DFT results

compound & space group & functional & lowest optical phonon at the zone centre (negative if imaginary) [cm⁻¹] & mean lattice thermal conductivity at 300 K [W/(m K)] & lattice thermal conductivity across the c axis at 300 K [W/(m K)] & mean lattice thermal conductivity at 300 K with a single isotope of each element [W/(m K)] \\
\hline
Cd5ZnS6 & P3m1 & r2SCAN & 25.87 & 7.747 & 7.925 & 8.030 \\